Simulation summary

r²SCAN run on cubic La3Pd20Si6 [Fm-3m] finished: electronic density of states at the Fermi level N(EF) = 0.38 per eV per atom
r²SCAN run on monoclinic AlV2W6 [C2/m] finished: electronic density of states at the Fermi level N(EF) = 0.67 per eV per atom